Calculated properties

HfCrN [P4/nmm] by r²SCAN (remark: doubtful) => θ_D^el 493.9 K
KNaLi4Ag2I8 [Cm] by PET-MAD-S 1.6 (machine-learned potential) => θ_D^el 87.47 K
ScInN2 [P4/nmm] by GGA-PBEsol => θ_D^el 624.5 K
Sr2CaTe3 [P-3m1] by GGA-PBEsol => θ_D^el 220.9 K
WPt [Amm2] by HSE06 => θ_D^el 363.1 K
Be8HfTa3 [Fmmm] by r²SCAN => θ_D^el 567.7 K
LiZn2AlSe4 [I-4] by HSE06 => θ_D^el 279.2 K
BeSnPSb [Cc], on the lattice of BeSnPAs by GGA-PBEsol => θ_D^el 329.9 K